When intermetallic Li2AgGa [F-43m] is calculated with DFT (r2SCAN), the magnetic moment is 0.00 μB per formula unit. We ran r2SCAN+U on TiCrSbO6 [P42nm] and found that its magnetic moment is 0.00 μB per formula unit.